hcp Ag (P63/mmc, No. 194) / r²SCAN / a-axis thermal pressure coefficient at 300 K 6.1 MPa/K / ∂P_b/∂T at constant strain at 300 K 6.1 MPa/K / ∂P_c/∂T at constant strain at 300 K 6.0 MPa/K
Ti2Bi (I4/mmm) / r²SCAN / a-axis thermal pressure coefficient at 300 K 1.3 MPa/K / ∂P_b/∂T at constant strain at 300 K 1.3 MPa/K / ∂P_c/∂T at constant strain at 300 K 3.0 MPa/K
Co2AlSi2 (P-3m1) / r²SCAN / a-axis thermal pressure coefficient at 300 K 5.6 MPa/K / ∂P_b/∂T at constant strain at 300 K 5.6 MPa/K / ∂P_c/∂T at constant strain at 300 K 4.3 MPa/K
SrY2O4 (Pnma) / r²SCAN / a-axis thermal pressure coefficient at 300 K 3.6 MPa/K / ∂P_b/∂T at constant strain at 300 K 4.0 MPa/K / ∂P_c/∂T at constant strain at 300 K 3.3 MPa/K